Calculated properties

Fe7Ni (Cmmm) by EAM (force field) → volume of the unit cell 187.5 Å³, number of formula units Z 2
RbBS$_3$ (P2$_1$/c) by r²SCAN → volume of the unit cell (Z = 4) 478.8 Å³